Computed values

According to r2SCAN+SOC, HfTaPt₂Si₂ in No. 31 has a conventional cell volume of 185.3 Å³ and a number of formula units Z of 2.
At the r2SCAN level, 5M martensite Ni₂MnGa shows a cell volume V (Z = 10) of 478.8 Å³ and a volume per atom of 11.97 Å³.
At the r2SCAN level, Ni₃Pt₃Al₂ in No. 69 shows a volume of the unit cell of 416.2 Å³, a number of formula units Z of 4 and a volume per atom of 13.01 Å³.
According to r2SCAN, ScFeB₂ in No. 62 has a cell volume of 162.9 Å³ and a number of atoms in the cell of 16.
According to PBEsol, Tl₂ReCl₂Br₄ in No. 12 (remark: not the ground state) has a volume of the conventional unit cell (Z = 2) of 508.4 Å³.
According to PET-MAD-S 1.6 (machine-learned potential), Rh₆SnPb in No. 65 has a unit-cell volume (16 atoms) of 245.9 Å³ and a volume per atom of 15.37 Å³.
At the HISS level, VWMo₂Si₈ in No. 123 shows a volume of the conventional unit cell of 154.7 Å³ and a number of atoms in the cell of 12.
According to PBEsol, Cd₃Mg₃S₅Te in No. 156 has a volume of the unit cell of 300.2 Å³, a number of formula units Z of 1 and a volume per atom of 25.02 Å³.